Simulation summary

| Formula | Symmetry | Case | Method | Remark | Result | experiment |
|---|---|---|---|---|---|---|
| Mg2MnIr5B2 | P4/mbm | - | PBEsol+DMFT | not the ground state | largest screened d-shell local moment in the paramagnetic phase 3.242 Bohr magnetons; largest instantaneous d-shell magnetic moment 3.475 Bohr magnetons | - |
| monoclinic Sr2HoBiO6 | P2_1/c | - | r²SCAN | - | ΔEf -2.69 eV per atom | - |
| orthorhombic TiSn3O8 | Immm | - | r²SCAN | - | dimensionless Fröhlich hole–LO-phonon coupling strength 2.7; electron polaron coupling constant α 2.6 | - |
| MnPdPt4As | P4/mmm | - | r²SCAN | - | real permittivity ε′ at 633 nm -4.0; ε2 at 633 nm 31 | - |
| orthorhombic NiAu2Cu5 | Pmmm | - | SG4 | - | DOS within ~0.2 eV of EF 0.375 states/eV per atom | - |
| orthorhombic Y6ZnAl5 | Cmmm | - | r²SCAN | - | shortest Y–Zn bond length 3.09 Å; shortest Y–Al bond length 3.10 Å | - |
| monoclinic Pd2P2O7 | C2/c | T/K = 300 | r²SCAN | - | median free path of the heat carriers 73 nm; median vg of heat-carrying phonons 3.1 km/s; median lifetime of heat-carrying phonons 21 ps | - |
| trigonal K3TmSb2O6 | P-3m1 | - | r²SCAN shifted to the HSE06 gap | - | index of refraction at 589 nm for light polarized perpendicular to the c-axis 1.94; refractive index at 589 nm for light polarized along c 1.85 | - |
| tetragonal RhIrPt | I4mm | - | r²SCAN | - | real permittivity ε′ at 633 nm -28; ε2 at 633 nm 33 | - |
| zinc-blende BN | - | +2% strain along the [001] axis, no transverse cell relaxation | r²SCAN+D3(BJ) | - | low-frequency dielectric constant 7.0 | unstrained BN (zincblende, F-43m): static permittivity 7.1 |
| La2Ti4O11 | C2/c | at 600 K | r²SCAN | - | frequency ω at which the normalized cumulative κL reaches 50% 52 cm⁻¹; frequency ω at which the normalized cumulative κL reaches 90% 287 cm⁻¹ | - |
| Hg3WN4 | I-42m | +2% uniaxial strain along [001] | MACE-MPA-0 (machine-learned potential) | - | cell volume per atom 16.6 Å3/atom | - |